We ran r2SCAN meta-GGA on Ta2Fe7 [Fmmm] and found that its energy above hull is 23 meV/atom, its cohesive energy is 5.43 eV/atom, its states at Fermi level is 0.49 per eV per atom, its unenhanced Sommerfeld coefficient is 10.53 mJ/(mol K²), its density is 10.77 g/cm³ and its formation energy with spin-orbit coupling is -0.037 eV/atom.
When MgRu4Sb12 [Im-3, No. 204] is calculated with r2SCAN meta-GGA, the energy above hull is 101 meV/atom, the cohesive energy is 3.53 eV/atom, the states at Fermi level is 0.84 per eV per atom, the unenhanced Sommerfeld coefficient is 33.5 mJ/(mol K²), the density is 7.72 g/cm³ and the formation energy with spin-orbit coupling is -0.151 eV/atom.
We ran r2SCAN meta-GGA on Sr3Ag7Sb4 [C2/m] and found that its energy above hull is 62 meV/atom, its cohesive energy is 3.05 eV/atom, its states at Fermi level is 0.13 per eV per atom, its unenhanced Sommerfeld coefficient is 4.2 mJ/(mol K²), its density is 7.32 g/cm³ and its formation energy with spin-orbit coupling is -0.502 eV/atom.
We ran r2SCAN meta-GGA on ordered YAs0.5P0.5 [R-3m, No. 166] and found that its energy above hull is 3 meV/atom, its cohesive energy is 5.46 eV/atom, its states at Fermi level is 0.08 per eV per atom, its unenhanced Sommerfeld coefficient is 0.36 mJ/(mol K²) and its density is 4.95 g/cm³.
When La4Au2N [Cmce, No. 64] is calculated with r2SCAN meta-GGA, the energy above hull is 40 meV/atom, the cohesive energy is 4.86 eV/atom, the states at Fermi level is 0.69 per eV per atom, the unenhanced Sommerfeld coefficient is 11.34 mJ/(mol K²), the density is 8.27 g/cm³ and the formation energy with spin-orbit coupling is -0.973 eV/atom.
When Cr4TiSe8 [P-3m1, No. 164] is calculated with r2SCAN meta-GGA, the energy above hull is 46 meV/atom, the cohesive energy is 3.88 eV/atom, the states at Fermi level is 0.15 per eV per atom, the unenhanced Sommerfeld coefficient is 4.4 mJ/(mol K²) and the density is 5.45 g/cm³.
When CsRbReS4 [P2_1/m, No. 11] is calculated with r²SCAN+rVV10, the energy above hull is 14 meV/atom, the cohesive energy is 4.09 eV/atom, the states at Fermi level is 0.49 per eV per atom, the unenhanced Sommerfeld coefficient is 8.05 mJ/(mol K²), the density is 4.12 g/cm³ and the formation energy with spin-orbit coupling is -0.954 eV/atom.
When Mg5AuGa2 [Pbam] is calculated with r2SCAN meta-GGA, the energy above hull is 48 meV/atom, the cohesive energy is 2.46 eV/atom, the states at Fermi level is 0.31 per eV per atom, the unenhanced Sommerfeld coefficient is 5.92 mJ/(mol K²), the density is 4.94 g/cm³ and the formation energy with spin-orbit coupling is -0.260 eV/atom.
When ScMgSi [I4/mmm, No. 139] is calculated with r2SCAN meta-GGA, the energy above hull is 61 meV/atom, the cohesive energy is 4.00 eV/atom, the states at Fermi level is 0.32 per eV per atom, the unenhanced Sommerfeld coefficient is 2.25 mJ/(mol K²) and the density is 2.81 g/cm³.
We ran r2SCAN meta-GGA on LaAu11Zn [C2/m, No. 12] and found that its energy above hull is 16 meV/atom, its cohesive energy is 3.60 eV/atom, its states at Fermi level is 0.27 per eV per atom, its unenhanced Sommerfeld coefficient is 8.5 mJ/(mol K²), its density is 15.99 g/cm³ and its formation energy with spin-orbit coupling is -0.293 eV/atom.
We ran r2SCAN meta-GGA on NiHfON [P2_1/m, No. 11] and found that its energy above hull is 504 meV/atom, its cohesive energy is 6.15 eV/atom, its states at Fermi level is 0.25 per eV per atom, its unenhanced Sommerfeld coefficient is 2.32 mJ/(mol K²), its density is 10.59 g/cm³ and its formation energy with spin-orbit coupling is -1.486 eV/atom.
We ran r2SCAN meta-GGA on ScRh2Cu [P4/mmm, No. 123] and found that its energy above hull is 37 meV/atom, its cohesive energy is 5.26 eV/atom, its states at Fermi level is 1.00 per eV per atom, its unenhanced Sommerfeld coefficient is 9.44 mJ/(mol K²) and its density is 9.08 g/cm³.
When Nb3C2As [P63/mmc] is calculated with r2SCAN meta-GGA, the energy above hull is 62 meV/atom, the cohesive energy is 6.89 eV/atom, the states at Fermi level is 0.63 per eV per atom, the unenhanced Sommerfeld coefficient is 8.88 mJ/(mol K²) and the density is 7.86 g/cm³.
When HfZr2Ir3 [Immm, No. 71] is calculated with r2SCAN meta-GGA, the energy above hull is 0.0 meV/atom, the cohesive energy is 7.53 eV/atom, the states at Fermi level is 0.30 per eV per atom, the unenhanced Sommerfeld coefficient is 4.26 mJ/(mol K²), the density is 14.34 g/cm³ and the formation energy with spin-orbit coupling is -1.006 eV/atom.
When PuPd [Pnma, No. 62] is calculated with r2SCAN meta-GGA, the energy above hull is 12 meV/atom, the cohesive energy is 4.28 eV/atom, the states at Fermi level is 1.19 per eV per atom, the unenhanced Sommerfeld coefficient is 5.62 mJ/(mol K²), the density is 12.44 g/cm³ and the formation energy with spin-orbit coupling is -0.592 eV/atom. In experiments on it, the density is 12.65 g/cm³ (FeB type, X-ray density, X-ray diffraction).
We ran r2SCAN meta-GGA on Ti3SiC2 [P6_3/mmc, No. 194] and found that its energy above hull is 0.0 meV/atom, its cohesive energy is 6.59 eV/atom, its states at Fermi level is 0.36 per eV per atom, its unenhanced Sommerfeld coefficient is 5.04 mJ/(mol K²) and its density is 4.51 g/cm³. Experimentally, it has a Sommerfeld coefficient of 5.208 mJ/(mol K²) and a density of 4.53 g/cm³ (theoretical (X-ray) density).
When NbAsSe5 [P2_1/m, No. 11] is calculated with r²SCAN+rVV10, the energy above hull is 28 meV/atom, the cohesive energy is 3.82 eV/atom, the states at Fermi level is 0.28 per eV per atom, the unenhanced Sommerfeld coefficient is 4.62 mJ/(mol K²) and the density is 5.83 g/cm³.
When Mg8Au3Sn2 [Cmmm, No. 65] is calculated with r2SCAN meta-GGA, the energy above hull is 61 meV/atom, the cohesive energy is 2.71 eV/atom, the states at Fermi level is 0.23 per eV per atom, the unenhanced Sommerfeld coefficient is 7.0 mJ/(mol K²), the density is 5.87 g/cm³ and the formation energy with spin-orbit coupling is -0.379 eV/atom.
When ScCo4Au [F-43m, No. 216] is calculated with r2SCAN meta-GGA, the energy above hull is 104 meV/atom, the cohesive energy is 4.58 eV/atom, the states at Fermi level is 0.90 per eV per atom, the unenhanced Sommerfeld coefficient is 12.78 mJ/(mol K²), the density is 9.93 g/cm³ and the formation energy with spin-orbit coupling is -0.192 eV/atom.
We ran r2SCAN meta-GGA on FeNiPt2 [I4/mmm] and found that its energy above hull is 17 meV/atom, its cohesive energy is 5.46 eV/atom, its states at Fermi level is 0.85 per eV per atom, its unenhanced Sommerfeld coefficient is 8.04 mJ/(mol K²), its density is 15.5 g/cm³ and its formation energy with spin-orbit coupling is -0.275 eV/atom. As measured, FeNiPt2 (ferronickelplatinum, P4/mmm) has a density of 15.39 g/cm³.
We ran r2SCAN meta-GGA on MnCu2Zn [Fm-3m] and found that its energy above hull is 27 meV/atom, its cohesive energy is 3.20 eV/atom, its states at Fermi level is 0.40 per eV per atom, its unenhanced Sommerfeld coefficient is 3.80 mJ/(mol K²) and its density is 8.05 g/cm³.
We ran r2SCAN meta-GGA on Ba6NiAu3 [P2_1/c, No. 14] and found that its energy above hull is 59 meV/atom, its cohesive energy is 3.16 eV/atom, its states at Fermi level is 0.63 per eV per atom, its unenhanced Sommerfeld coefficient is 14.8 mJ/(mol K²), its density is 6.15 g/cm³ and its formation energy with spin-orbit coupling is -0.440 eV/atom.
When La2MgGa2 [P4/mbm, No. 127] is calculated with r2SCAN meta-GGA, the energy above hull is 55 meV/atom, the cohesive energy is 3.60 eV/atom, the states at Fermi level is 1.16 per eV per atom, the unenhanced Sommerfeld coefficient is 13.70 mJ/(mol K²) and the density is 5.41 g/cm³.
When CaCu4Al8 [I4/mmm, No. 139] is calculated with r2SCAN meta-GGA, the energy above hull is 0.0 meV/atom, the cohesive energy is 3.86 eV/atom, the states at Fermi level is 0.20 per eV per atom, the unenhanced Sommerfeld coefficient is 6.1 mJ/(mol K²) and the density is 4.32 g/cm³.